DFT results

Compound; Symmetry; System; Method; Result
MnInIBr4; C2/m; -; r2SCAN+U+rVV10; "average atomic basin volume of manganese from Bader analysis 15.3 Å3; average atomic basin volume of indium from Bader analysis 19.2 Å3; average atomic basin volume of iodine from Bader analysis 48.1 Å3; average atomic basin volume of bromine from Bader analysis 40.7 Å3"
Sc2GeTe4; R-3m; -; HSE06; "calculated lowest direct bandgap 1.62 eV; calculated E_gap with SO coupling 1.24 eV; theoretical density 5.30 g cm⁻³; formation energy with respect to competing phases 78 meV/atom"
NaCe2Br6; P-31m; -; r2SCAN+U; "E_above_hull 45 meV/atom; theoretical density 3.99 g cm⁻³"
Bi6ZnO7(PO4)2; C2; N_O, 4c position, (x, y, z) = (0.18, 0.69, 0.85), growth chemical potentials minimizing the defect's E_form; r2SCAN with HSE06 band edges; defect formation energy at mid-gap 2.82 eV